First-principles data

PtSTe on WS2 was studied in r2SCAN+rVV10 with HSE06 band edges, where its electron barrier from WS₂ into PtSTe equals -0.009 eV.
GeS on GaS was studied in r2SCAN+rVV10 with HSE06 band edges, where its electron barrier from GaS into GeS equals 0.424 eV.
a MoTeSe/PdSe₂ van der Waals heterostructure was studied in r2SCAN+rVV10 with HSE06 band edges, where its electron barrier from PdSe₂ into MoTeSe equals -0.482 eV.
Within r2SCAN+rVV10 with HSE06 band edges, a HfNCl/SnS₂ van der Waals heterostructure is found to have an electron barrier from SnS₂ into HfNCl of 0.827 eV.
a PtTeSe/SnS van der Waals heterostructure was studied in r2SCAN+rVV10 with HSE06 band edges, where its electron barrier from SnS into PtTeSe equals -1.12 eV.
a WTeS/WSeTe van der Waals heterostructure was studied in r2SCAN+rVV10 with HSE06 band edges, where its electron barrier from WSeTe into WTeS equals -1.12 eV.
Within r2SCAN+rVV10 with HSE06 band edges, a BiOI/HfS₂ van der Waals heterostructure is found to have an electron barrier from HfS₂ into BiOI of 0.082 eV.
Within r2SCAN+rVV10 with HSE06 band edges, a WTeS/PtSTe van der Waals heterostructure is found to have an electron barrier from PtSTe into WTeS of -0.524 eV.
PtO2 on SnSe2 was studied in r2SCAN+rVV10 with HSE06 band edges, where its electron barrier from SnSe₂ into PtO₂ equals 0.404 eV.
Within r2SCAN+rVV10 with HSE06 band edges, a GaSe/phosphorene van der Waals heterostructure is found to have an electron barrier from phosphorene into GaSe of 0.441 eV.
a PtSSe/In2Se3-oct van der Waals heterostructure was studied in r2SCAN+rVV10 with HSE06 band edges, where its electron barrier from In₂Se₃-oct into PtSSe equals 1.406 eV.
Within r2SCAN+rVV10 with HSE06 band edges, a phosphorene/Mo₀.₇₅W₀.₂₅S₂ van der Waals heterostructure is found to have an electron barrier from Mo₀.₇₅W₀.₂₅S₂ into phosphorene of 0.230 eV.
a HfSe₂/HfS₃ van der Waals heterostructure was studied in r2SCAN+rVV10 with HSE06 band edges, where its electron barrier from HfS₃ into HfSe₂ equals -0.121 eV.
Within r2SCAN+rVV10 with HSE06 band edges, ZrNBr on In2Se3-oct is found to have an electron barrier from In₂Se₃-oct into ZrNBr of 0.960 eV.
Within r2SCAN+rVV10 with HSE06 band edges, a WSTe/MoTeSe van der Waals heterostructure is found to have an electron barrier from MoTeSe into WSTe of 1.12 eV.
an InSe/HfS₃ van der Waals heterostructure was studied in r2SCAN+rVV10 with HSE06 band edges, where its electron barrier from HfS₃ into InSe equals 0.529 eV.
a MgI₂/antimonene van der Waals heterostructure was studied in r2SCAN+rVV10 with HSE06 band edges, where its electron barrier from antimonene into MgI₂ equals 0.883 eV.
a Mo₀.₂₅W₀.₇₅Se₂/WSeS van der Waals heterostructure was studied in r2SCAN+rVV10 with HSE06 band edges, where its electron barrier from WSeS into Mo₀.₂₅W₀.₇₅Se₂ equals 0.439 eV.
Within r2SCAN+rVV10 with HSE06 band edges, a phosphorene/PtSe₂ van der Waals heterostructure is found to have an electron barrier from PtSe₂ into phosphorene of 0.229 eV.